DFT results

OFR2 run on orthorhombic SnGeSi [Imm2] (remark: doubtful: it relaxed to a cell whose proportions differ from the given one's by over 8%) finished: cell volume = 121.2 Å³, number of atoms in the cell = 6, volume per atom = 20.20 Å³
LDA run on trigonal Cd2ZnSe2Te [P3m1] finished: unit cell volume = 166.3 Å³, number of atoms in the cell = 6